Computed values

- ZnO (zinc monoxide), +2% (0001) biaxial strain: Tersoff (force field) energy relative to the unstrained structure 6.500 meV/atom, half-trace of the in-plane stress tensor (compression negative) 4.422 GPa